DFT results

4H-SnS2 (P63mc), P on S's site, site 2a at 0 0 0.12 by r2SCAN+rVV10 with HSE06 band edges (remark: further charges may be stable) -> emission FWHM at 300 K for hole capture in charge state -1 0.34 eV
La2YIr (Pnma, #62) by r2SCAN meta-GGA -> ⟨V_Bader⟩(La) 30.3 Å^3, ⟨V_Bader⟩(Y) 24.8 Å^3, ⟨V_Bader⟩(Ir) 36.2 Å^3
SrInFeF6 (P3m1, #156) by SevenNet-0 (machine-learned potential) -> lowest zone-center optical phonon frequency (negative if imaginary) -118.2 cm⁻¹
K2TmPuO6 (Fm-3m, #225) by r2SCAN meta-GGA (remark: 4f levels left out) -> ΔE_hull 0.0 meV atom⁻¹, ρ_calc 6.56 g/cm^3, net magnetic moment excluding 4f moments 0.00 μB per formula unit